Calculated properties

Crystal  Symmetry  System  Method  Remark  Result
BaSiTeO6  P312  -  DFT-r2SCAN  -  V/N 14.0 A^3/atom
olivine-type LiNiAsO4  -  -  r²SCAN+U  -  As–O nearest-neighbor distance 1.67 Å; Ni–O nearest-neighbor distance 2.04 Å; Li–O nearest-neighbor distance 2.08 Å
YInSc2Te2  P4mm  under biaxial strain of -0.8% in the (001) plane  DFT-HSE06  -  calculated energy band gap 0.00 eV
Ru2Cu  I4/mmm  -  DFT-r2SCAN  -  V/N 13.0 A^3/atom
Dy2O2(CN2)  P-3m1  conduction-band electrons  DFT-HSE06  -  highest power factor normalised by the relaxation time at 600 K with a Seebeck coefficient of magnitude no less than 100 microvolts per K 11 ×10¹⁰ W/(m K² s)
BaFe4O7  P63/m  at 600 kelvin  r²SCAN+U  -  third- to second-order force ratio F_3/F_2 in percent at classical thermal displacements 25; 4ph percentage of the scattering rate of heat-carrying modes 12; percentage contribution of tunneling to thermal conductivity 24
amorphous Hf0.58Al0.42O1.61N0.12  -  -  DFT-r2SCAN  a learned potential made the glass  ε(0) 14.894
kirchhoffite (CsSi2BO6)  -  -  DFT-r2SCAN  -  electric field gradient V_zz at Cs 4.30 ×10²¹ V/m²; EFG asymmetry parameter η at the Cs site 0.17; Cs NQCC (absolute value) 0.357 MHz; frequency of the uppermost Cs NQR line 0.076 MHz; electric field gradient V_zz at Si 2.04 ×10²¹ V/m²; EFG asymmetry parameter η at the Si site 0.53
ZrCr2  I41/amd  (001) surface, half a plane of Cr termination above Zr  DFT-r2SCAN  -  electron work function 3.63 eV
C5H5NO4S  P212121  -  r²SCAN+rVV10  -  enthalpy of formation -0.54 eV per atom
CuOsF7  Imma  -  DFT-r2SCAN  -  net spin moment 0.00 Bohr magnetons per atom
Li2TaNbO6  R3  holes  r²SCAN with spin–orbit coupling  -  thermopower S with 1e+18 carriers/cm³ at 900 K 902 μV K⁻¹; thermopower S with 1e+19 carriers/cm³ at 900 K 704 μV K⁻¹; thermopower S with 1e+20 carriers/cm³ at 900 K 506 μV K⁻¹; thermopower S with 1e+21 carriers/cm³ at 900 K 310 μV K⁻¹